Calculations on Zr3Ti5Au2Ag2 (Imm2) with PET-OMat-S (machine-learned potential) yield a conventional cell volume of 453.7 Å³ and a number of formula units Z of 2. With r2SCAN, we obtain for Sc3CoPt2 (Cmmm) a conventional cell volume (24 atoms) of 410.4 Å³ and a volume per atom of 17.10 Å³. With r²SCAN+D3(BJ), we obtain for LaAlSb2S6 (R3m) a conventional cell volume (hexagonal axes) of 717.3 Å³ and a number of formula units Z of 3. With r²SCAN+rVV10, we obtain for Sr3Cu2Sn2P4 (R-3m) a conventional cell volume (hexagonal axes, Z = 3) of 754.4 Å³ and a volume per atom of 22.86 Å³. Calculations on Hf3CN2 (Immm) with r2SCAN yield a conventional cell volume of 142.8 Å³ and a number of formula units Z of 2. With r2SCAN, we obtain for NaLiO2 (Cmmm) a conventional cell volume of 196.3 Å³ and a number of formula units Z of 4. With PBE, we obtain for Li2AgAl (F-43m) a conventional cell volume (16 atoms) of 250.7 Å³. With r2SCAN, we obtain for PtIrNi2Al4 (Amm2) a conventional cell volume (16 atoms) of 206.0 Å³.